## orthorhombic CoAsS(010)/tetragonal AlGaAs$_{2}$(001) [zincblende (100)] interface
r2SCAN+rVV10 results
shortest distance across: 2.41 Å

## γ-silver(I) iodide
r2SCAN+rVV10 results
gap slope with pressure: -0.6 meV/GPa
computed gap slope with log volume: 0.02 eV
computed least direct gap slope with log volume: 0.02 eV
hydrostatic bulk modulus: 32.2 GPa
lab value: bulk modulus = 24.3 GPa (zincblende)

## Ti3Ni4Bi2Sb2 (I-42m)
DFT (r2SCAN) results
gap slope with pressure: 1.7 meV/GPa
computed gap slope with log volume: -0.20 eV
computed least direct gap slope with log volume: -1.16 eV
hydrostatic bulk modulus: 117 GPa

## monoclinic CuSr$_{2}$Ge$_{2}$ (C2/m, #12)
vdW-DF3-opt2 results
remark: doubtful: it includes the strain energy of another functional's geometry
formation energy: -0.53 eV per atom

## triclinic Nb$_{6}$Li$_{5}$O$_{18}$ (P1, #1)
DFT (r2SCAN) results
elastic constant (C24): -7.6 GPa
elastic constant (C25): -11.7 GPa
elastic constant (C26): 1.2 GPa
elastic constant (C34): -0.6 GPa
elastic constant (C35): -10.2 GPa
elastic constant (C36): 6.0 GPa

## rhombohedral Ga$_{2}$Pt$_{4}$MgLa (R$\bar{3}$m, #166)
DFT (r2SCAN) results
unscreened plasma energy of free electrons: 4.93 eV
least unscreened plasma energy over polarisations: 3.54 eV
lowest plasmon: 12.46 eV
plasmonic quality −ε1/ε2 at 633 nm: 0.68
sunlight absorbed by an opaque piece: 34 %
daylight through a 10 nm film: 29 %

## Sc2TiZn3 (P4/mmm), (101) surface, 12.3 Å film
PET-MAD-S 1.6 (machine-learned potential) results
surface energy: 1.78 J/m²

## tetragonal ZnEu$_{2}$N$_{2}$ (I4/mmm, #139)
DFT (r2SCAN) results
nearest neighbours (Zn–N): 1.88 Å
nearest neighbours (Eu–N): 2.40 Å

## triclinic Fe$_{2}$B$_{2}$O$_{5}$ (iron pyroborate) (P$\bar{1}$, #2)
r2SCAN+U results
energy above hull: 8 meV/atom
density: 3.88 g/cm³

## BaAl12O19 (P63mc)
DFT (r2SCAN) results
volume: 9.4 Å³ per atom

## silicon aluminum oxynitride glass (Si$_{0.88}$Al$_{0.12}$O$_{0.496}$N$_{0.963}$)
r2SCAN+rVV10 results
remark: a learned potential made the glass
harmonic heat capacity (500 K): 0.963 J/(g K)
harmonic heat capacity (600 K): 1.03 J/(g K)

## rhombohedral LaKO$_{2}$ (R$\bar{3}$m, #166)
DFT (r2SCAN) results
density: 4.69 g/cm³
energy above competing phases: -112 meV/atom
cohesive energy: 5.48 eV/atom
lab value: density = 4.68 g/cm³ (α-NaFeO2 type, powder, directly measured, not X-ray density)

## Ti2Zn2Ga (Cmmm)
DFT (r2SCAN) results
states at the Fermi level per eV per atom of its element (Ti 3d): 1.24
states at the Fermi level per eV per atom of its element (Zn 3d): 0.012
states at the Fermi level per eV per atom of its element (Ga 4s): 0.018
states at the Fermi level per eV per atom of its element (Ga 4p): 0.12

## orthorhombic CsGaBr$_{4}$ (cesium tetrabromogallate) (Pnma, #62)
r2SCAN+rVV10 results
mean electron effective mass: 0.61 electron masses

## Sm2PdO4 (#14)
DFT (r2SCAN) results
density: 8.03 g/cm³
energy above competing phases: 16 meV/atom

## P-4m2 HgCdTe2(100) [zincblende (110)] on I4/mmm Ba2ZrS4(001)
r2SCAN+rVV10 with HSE06 band edges results
valence offset (film less substrate): 1.01 eV
conduction offset (film less substrate): 0.08 eV

## Sc6VBi2 (P-62m)
DFT (r2SCAN) results
sizes of spin moments (with spin-orbit coupling, V): 2.12 μB
net spin moment (with spin-orbit coupling): 0.05 μB per formula unit

## orthorhombic InSr (Cmcm, #63)
DFT (r2SCAN) results
field gradient Vzz (Sr): 2.07 ×10²¹ V/m²
field gradient's asymmetry (Sr): 0.13
quadrupole coupling size (Sr): 15.3 MHz
highest NQR line (Sr): 2.54 MHz
field gradient Vzz (In): 10.8 ×10²¹ V/m²
field gradient's asymmetry (In): 0.34

## orthorhombic Cd$_{2}$PtBa (Cmcm, #63), (001)-oriented surface, terminated by Cd over BaPt
DFT (r2SCAN) results
outer atoms move out from slab middle (Cd): -0.14 Å

## orthorhombic GaMg$_{2}$La$_{3}$ (Cmmm, #65)
DFT (r2SCAN) results
resistivity times mean free path along worst axis: 35.6 ×10⁻¹⁶ Ω m²

## tetragonal HfMnSr$_{2}$O$_{6}$ (I4/m, #87)
r2SCAN+U results
mean electron effective mass: 0.66 electron masses

## rhombohedral Zn$_{2}$RhBa (R3m, #160)
DFT (r2SCAN) results
reflectance (450 nm): 57 %
reflectance (550 nm): 58 %
reflectance (633 nm): 57 %
reflectance (650 nm): 58 %

## NaGa3SnP4 (P3m1)
r2SCAN+rVV10 results
density: 4.06 g/cm³
energy above competing phases: 21 meV/atom
cohesive energy: 3.55 eV/atom

## triclinic Ga$_{2}$Pd$_{13}$ (P$\bar{1}$, #2)
DFT (r2SCAN) results
electrons per atom (filled shells, Pd 4d): 9.3
band centre from the Fermi level (filled shells, Pd 4d): -2.53 eV
electrons per atom (filled shells, Ga 4s): 1.1
band centre from the Fermi level (filled shells, Ga 4s): -7.14 eV
electrons per atom (filled shells, Ga 4p): 2.0
band centre from the Fermi level (filled shells, Ga 4p): -3.89 eV